orthorhombic TiVO4 (Pmn21) by PBE+U → net magnetic moment 1.00 μB/formula unit